Calculated properties

BaPt2InGa [P4/nmm] by DFT-r2SCAN => colour CIELAB (L*) 82, colour CIELAB (a*) -1, colour CIELAB (b*) 16, colour CIELAB (C*) 16
La3Rh7Sn2 [R-3m] by DFT-r2SCAN => colour CIELAB (L*) 81, colour CIELAB (a*) -1, colour CIELAB (b*) 6, colour CIELAB (C*) 6
CaNiAsH2 [P63/mmc] by DFT-r2SCAN => colour CIELAB (L*) 69, colour CIELAB (a*) -2, colour CIELAB (b*) -6, colour CIELAB (C*) 7
NiRh3In4 [I4/mmm] by DFT-r2SCAN => colour CIELAB (L*) 73, colour CIELAB (a*) 2, colour CIELAB (b*) 5, colour CIELAB (C*) 5
Ce2Ru2Pb [Cmmm] by DFT-r2SCAN => colour CIELAB (L*) 81, colour CIELAB (a*) 2, colour CIELAB (b*) 2, colour CIELAB (C*) 3
CeU2O6 [Immm] by r²SCAN+U => colour CIELAB (L*) 45, colour CIELAB (a*) 1, colour CIELAB (b*) -3, colour CIELAB (C*) 3
MgHf4Ru5 [P4/mmm] by DFT-r2SCAN => colour CIELAB (L*) 74, colour CIELAB (a*) 4, colour CIELAB (b*) 0.00, colour CIELAB (C*) 4
L12 TmAl3 by DFT-r2SCAN => colour CIELAB (L*) 83, colour CIELAB (a*) -1, colour CIELAB (b*) -2, colour CIELAB (C*) 2
Y2VB6 [P6/mmm] by DFT-r2SCAN => colour CIELAB (L*) 73, colour CIELAB (a*) 2, colour CIELAB (b*) 7, colour CIELAB (C*) 7
UCuGa [P63/mmc] by DFT-r2SCAN => colour CIELAB (L*) 79, colour CIELAB (a*) -1, colour CIELAB (b*) 0.00, colour CIELAB (C*) 1
Sr2Zn2In3 [Cmcm] by DFT-r2SCAN => colour CIELAB (L*) 82, colour CIELAB (a*) -2, colour CIELAB (b*) -1, colour CIELAB (C*) 2
Au8Zn3In2 [Cmmm] by DFT-r2SCAN => colour CIELAB (L*) 89, colour CIELAB (a*) 0.00, colour CIELAB (b*) 3, colour CIELAB (C*) 3
La2Pd4InSi3 [P-4m2] by DFT-r2SCAN => colour CIELAB (L*) 77, colour CIELAB (a*) -3, colour CIELAB (b*) 9, colour CIELAB (C*) 10
Sn4SbTeSe2 [P2/m] by r²SCAN+rVV10 => colour CIELAB (L*) 87, colour CIELAB (a*) 1, colour CIELAB (b*) 0.00, colour CIELAB (C*) 1
Mg3Ag2Au2 [C2/m] by DFT-r2SCAN => colour CIELAB (L*) 89, colour CIELAB (a*) 1, colour CIELAB (b*) -2, colour CIELAB (C*) 3
Al5Si [P-62m] by DFT-r2SCAN => colour CIELAB (L*) 97, colour CIELAB (a*) 0.00, colour CIELAB (b*) 0.00, colour CIELAB (C*) 0.00
LaAl4 [Imma] by DFT-r2SCAN => colour CIELAB (L*) 86, colour CIELAB (a*) -1, colour CIELAB (b*) -1, colour CIELAB (C*) 1
MnIrPtGa [I-4m2] by DFT-r2SCAN => colour CIELAB (L*) 81, colour CIELAB (a*) -2, colour CIELAB (b*) -2, colour CIELAB (C*) 2
Y2NiZn2 [C2/m] by DFT-r2SCAN => colour CIELAB (L*) 80, colour CIELAB (a*) 1, colour CIELAB (b*) 5, colour CIELAB (C*) 5
Sc4GeSeS2 [P2/m] by DFT-r2SCAN => colour CIELAB (L*) 67, colour CIELAB (a*) -4, colour CIELAB (b*) 5, colour CIELAB (C*) 6
Rh2Pt2Cu [C2/m] by DFT-r2SCAN => colour CIELAB (L*) 90, colour CIELAB (a*) 0.00, colour CIELAB (b*) 3, colour CIELAB (C*) 3
SrPdCuAl5 [Imm2] by DFT-r2SCAN => colour CIELAB (L*) 82, colour CIELAB (a*) -4, colour CIELAB (b*) -2, colour CIELAB (C*) 4
ScVSi [P4/nmm] by DFT-r2SCAN => colour CIELAB (L*) 77, colour CIELAB (a*) 2, colour CIELAB (b*) -2, colour CIELAB (C*) 3
Ag2Al [Pnma] by DFT-r2SCAN => colour CIELAB (L*) 85, colour CIELAB (a*) 2, colour CIELAB (b*) 2, colour CIELAB (C*) 3
La2Ru3RhGe4 [P-4m2] by DFT-r2SCAN => colour CIELAB (L*) 74, colour CIELAB (a*) -3, colour CIELAB (b*) 8, colour CIELAB (C*) 9
CaAg9Bi2 [R-3m] by DFT-r2SCAN => colour CIELAB (L*) 86, colour CIELAB (a*) -2, colour CIELAB (b*) 14, colour CIELAB (C*) 14
Mg8CuAg2 [C2/m] by DFT-r2SCAN => colour CIELAB (L*) 92, colour CIELAB (a*) 1, colour CIELAB (b*) 0.00, colour CIELAB (C*) 1
BaMgAuGa2 [Imm2] by DFT-r2SCAN => colour CIELAB (L*) 82, colour CIELAB (a*) -3, colour CIELAB (b*) 3, colour CIELAB (C*) 5
BaPdGe3 [I4mm] by DFT-r2SCAN => colour CIELAB (L*) 76, colour CIELAB (a*) 1, colour CIELAB (b*) -3, colour CIELAB (C*) 3
Ni2CoS4 [Imma] by DFT-r2SCAN => colour CIELAB (L*) 77, colour CIELAB (a*) -1, colour CIELAB (b*) 3, colour CIELAB (C*) 3
SrGa2Al3 [C2/m] by DFT-r2SCAN => colour CIELAB (L*) 84, colour CIELAB (a*) 0.00, colour CIELAB (b*) -1, colour CIELAB (C*) 1
Ru6ZnAl5 [Immm] by DFT-r2SCAN => colour CIELAB (L*) 69, colour CIELAB (a*) 31, colour CIELAB (b*) 8, colour CIELAB (C*) 31